Calculated properties

orthorhombic O2Rb2Zn (space group Ibam, no. 72) by r2SCAN → cell volume (20 atoms) 376.4 Å³